Computed values

* ZnO, chlorine incorporated on the oxygen sublattice complexed with silicon incorporated on the zinc sublattice (Cl_O–Si_Zn): HSE06 (remark: shallow levels aren't counted) only stable charge 3 e
* bixbyite In2O3 (Ia-3), Sn on In's site next to interstitial H: HSE06 (remark: shallow levels aren't counted) only stable charge 2 e
* GaAs, zinc incorporated on the gallium sublattice complexed with a hydrogen interstitial (Zn_Ga–H_i): HSE06 (remark: shallow levels aren't counted) only stable charge 0 e
* anatase TiO2, niobium incorporated on the titanium sublattice (Nb_Ti): HSE06 (remark: shallow levels aren't counted) only stable charge 1 e